Calculated properties

compound & symmetry & case & functional & result & lab value \\
\hline
BaMo$_2$(PO$_4$)$_3$ & Cc & - & r2SCAN+U & energy above the lowest-energy combination of other phases 15 meV/atom & - \\
cinnabar CdTe & P3121 & - & HLE16 & calculated VBM–CBM gap 0.9 eV & CdTe (phase not stated): band gap 1.5 eV (bulk crystal) \\
Lu$_2$O$_3$ (100) [Ia-3] on a CdSe (11-20) [P6$_3$mc] substrate & - & - & r2SCAN+rVV10 & work of separation 1.10 J/m^2; shortest interatomic distance across the interface 2.08 Å; dipole potential step across the interface -1.36 eV & - \\
Mg3Pt2Ga4 & C2/m & - & r2SCAN & average volume per atom 17 Å^3/atom & - \\
K$_2$NaIn$_3$Cl$_6$ & C2/m & - & r2SCAN+rVV10 & average volume per atom 29 Å^3/atom & - \\
CsMnSbCl$_6$ & P312 & - & r2SCAN+U+rVV10 shifted to the HSE06 gap & energy at which direct absorption first reaches 1 per micrometre 4.33 eV; calculated absorption threshold measured from the band-gap energy 0.02 eV; energy at which direct absorption first reaches 10 per micrometre 4.42 eV; α at 589 nm (direct transitions only) 0.00 per μm; ideal solar cell efficiency η (thickness L = 0.5 μm, direct absorption) 0.0 % & - \\
Ba$_3$Sc$_2$O$_5$Se & P4/mmm & valence-band holes & HSE06 + SOC & max. power factor/τ (T = 300 K) 5.1 ×10¹⁰ W/(m K² s); max. power factor/τ (T = 600 K) 19 ×10¹⁰ W/(m K² s); max. power factor/τ (T = 900 K) 32 ×10¹⁰ W/(m K² s) & - \\
AgI & P6$_3$mc & - & r2SCAN shifted to the HSE06 gap + SOC & ordinary-ray index of refraction at a wavelength of 589 nm 2.34; refractive index for 589 nm light polarised parallel to the c-axis 2.54 & AgI (phase not stated): refractive index 2.218 (single crystal, at 589 nm, in the basal plane, 298 K); AgI (β, P63mc): refractive index 2.2 (single crystal, at 659 nm, along c, 298 K) \\